AgYSe2 (P-42_1m), (100) slab, 9.9 Å thick film | HSE06 hybrid DFT | surface electron affinity (EA): 4.18 eV
stannous oxide (Pca2_1), (010) slab, Sn termination above O, from the bulk band edges | HSE06 hybrid DFT | surface electron affinity (EA): 2.91 eV [experiment: SnO (P4/nmm): surface electron affinity 3.8 eV (printed film about 4 nm thick, UPS)]
hexagonal elpasolite AlNaCs2F6, (10-11) slab, 0.5 F (out of 3 F) termination above F, from the bulk band edges | HSE06 hybrid DFT | surface electron affinity (EA): -0.42 eV
Zn2Ge2AsP3 (C2), (001) slab, a half layer of As termination above Zn, from the bulk band edges | HSE06 hybrid DFT | surface electron affinity (EA): 3.13 eV
TiHfSe4 (Imma), (110) slab, 12.9 Å thick film | r2SCAN meta-GGA | surface electron affinity (EA): 5.39 eV
LaPbO2Cl (P21/m), (001) surface, 15.8 Å film | r2SCAN meta-GGA | surface electron affinity (EA): 1.89 eV
strontium nitrate (Pa-3), (100) slab, 2 O termination above N, O, Sr, O, N and O, from the bulk band edges | HSE06 hybrid DFT | surface electron affinity (EA): 3.76 eV
α-copper(II) pyrophosphate, (001) slab, Cu termination above 2 O, from the bulk band edges | r2SCAN meta-GGA | surface electron affinity (EA): 5.48 eV
ZnCa3O4 (P4/mmm), (111) slab, CaO termination above ZnO, from the bulk band edges | r2SCAN meta-GGA | surface electron affinity (EA): 1.20 eV
Sn2PbS2Se (Cmc2_1), (100) slab, 11.3 Å thick film | DFT-LDA | surface electron affinity (EA): 3.96 eV
CuGdO2 (R-3m), (01-12) slab, O termination above GdCu, from the bulk band edges | r2SCAN meta-GGA | surface electron affinity (EA): 1.78 eV
Cd3MgSe4 (P-43m), (210) slab, Cd (out of MgCd) termination above a half layer of Se, a half layer of Cd and 2 Se, from the bulk band edges | r2SCAN+rVV10 | surface electron affinity (EA): 4.35 eV
α-magnesium bismuthide (P-3m1), (0001) slab, a half layer of Mg termination above Bi, from the bulk band edges | r2SCAN+rVV10 | surface electron affinity (EA): 3.49 eV
Ca2Sr2P2O (I4/mmm), (103) slab, a half layer of Sr2Ca termination above P, from the bulk band edges | r2SCAN meta-GGA | surface electron affinity (EA): 0.52 eV
V3SrO7 (Pmmn), (011) slab, 2 O termination above Sr, from the bulk band edges | r2SCAN+U | surface electron affinity (EA): 2.40 eV
InMgBr3 (Pnma), (010) slab, 7.8 Å thick film | HSE06 hybrid DFT | surface electron affinity (EA): 2.72 eV